Calculated properties

With SCAN0, we obtain for monoclinic Be2Ge2PBiAs2 in #5 a volume of the unit cell of 326.4 Å³ and a number of formula units Z of 2.

With r2SCAN meta-GGA, we obtain for Sc6BiSb2Se3 in C2/m a cell volume V of 554.1 Å³ and a number of atoms in the cell of 24.

With r²SCAN+rVV10, we obtain for orthorhombic AgCa2YSe4 in #65 a volume of the conventional unit cell (16 atoms) of 397.6 Å³.

Calculations on tetragonal Au2Cu2Sn in #107 with r²SCAN-L yield a conventional cell volume of 168.9 Å³ and a number of formula units Z of 2.

With r2SCAN meta-GGA, we obtain for orthorhombic CoAl2TeO8 in #65 a unit cell volume of 226.2 Å³, a number of formula units Z of 2 and a volume per atom of 9.427 Å³.

With MACE-MPA-0 (machine-learned potential), we obtain for tetragonal MgZn2S3 in #119 a cell volume V (12 atoms) of 254.0 Å³ and a volume per atom of 21.16 Å³.

With DFT (PBEsol), we obtain for hexagonal Sc5Ga3 in #193 a volume of the unit cell of 325.8 Å³ and a number of formula units Z of 2.

Calculations on monoclinic La3Cu2Zn4 in #12 with HSE12 yield a cell volume of 405.0 Å³ and a number of atoms in the cell of 18.

Calculations on MgZn3O4 in Cm with r2SCAN meta-GGA yield a conventional cell volume of 189.0 Å³, a number of atoms in the cell of 16 and a volume per atom of 11.81 Å³.

With DFT (PBEsol), we obtain for tetragonal MgLaSn in #139 a cell volume V of 335.1 Å³ and a number of atoms in the cell of 12.

Calculations on rhombohedral CsRhTe2 in #166 with PBEsol0 yield a unit cell volume (hexagonal axes, 12 atoms) of 353.8 Å³.

With r²SCAN+rVV10, we obtain for cubic Bi2MgS4 in #227 a unit-cell volume (56 atoms) of 1448 Å³ and a volume per atom of 25.85 Å³.

With r²SCANh, we obtain for beta-sodium tetrathioantimonate a cell volume (Z = 2) of 365.0 Å³ and a volume per atom of 22.82 Å³.

With r2SCAN meta-GGA, we obtain for tetragonal MgCo2Si in #123 a volume of the unit cell of 47.08 Å³ and a number of atoms in the cell of 4.

Calculations on hexagonal V4GePN2 in #187 with WC yield a volume of the conventional unit cell (8 atoms) of 88.73 Å³.

With r2SCAN meta-GGA, we obtain for orthorhombic GaAsSe in #55 a unit cell volume (Z = 8) of 618.2 Å³.

With DFT (PBE), we obtain for tetragonal Ge (germanium) in #140 a volume of the conventional unit cell (32 atoms) of 623.0 Å³.

Calculations on monoclinic PSBr in #14 with r²SCAN+rVV10 yield a unit-cell volume of 313.3 Å³ and a number of atoms in the cell of 12.

With PET-MAD-S 1.6 (machine-learned potential), we obtain for tetragonal Ba3MgAg2 in #123 a cell volume of 214.1 Å³ and a number of formula units Z of 1.

Calculations on rhombohedral NiGaPb2O6 in #146 with r2SCAN meta-GGA yield a unit cell volume (hexagonal axes) of 359.2 Å³ and a number of atoms in the cell of 30.

Calculations on tetragonal LaCu2BiO2Se2 in #99 with MACE-MPA-0 (machine-learned potential) yield a cell volume V (8 atoms) of 145.2 Å³ and a volume per atom of 18.15 Å³.

With DFT-LDA, we obtain for W2Ru2CuAl3 in P4mm a unit cell volume (Z = 1) of 112.9 Å³.

With EAM (force field), we obtain for orthorhombic Co4NiAg3 in #65 a unit cell volume of 218.2 Å³ and a number of atoms in the cell of 16.

Calculations on SnPb2SiCGe3 in Amm2 with DFT (PBEsol) yield a unit-cell volume of 392.2 Å³, a number of atoms in the cell of 16 and a volume per atom of 24.51 Å³.